Crystal	Space group	Method	Result
Hf1 Se2 Sn1 Te2	Pm	rev-vdW-DF2	conventional cell volume 174.9 Å³; number of atoms in the cell 6
Si1 Sn9	I-4	hybrid DFT (HSE06)	conventional cell volume 667.6 Å³; number of formula units Z 2